Simulation summary

Crystal & Space group & Method & Result \\
\hline
Hf$_{2}$N$_{2}$O & I4/mmm, #139 & DFT (r2SCAN) & lattice parameter along the a axis 3.991 angstrom; lattice constant c 10.85 angstrom; ρ 7.703 g/cm3; mean nearest-neighbour (NN) spacing 2.021 angstrom; mean nearest-neighbour (NN) distance of oxygen for a coordination number of 2 1.943 angstrom \\
WPt$_{2}$ & Immm, #71 & DFT (PBEsol) & lattice parameter along the a axis 2.763 angstrom; lattice parameter b 3.934 angstrom; lattice constant c 8.263 angstrom; ρ 21.22 g/cm3; mean nearest-neighbour (NN) spacing 2.718 angstrom \\